Simulation summary

* tetragonal YNbGe (#139): DFT (r2SCAN) Fermi-level density of states 0.57 per eV per atom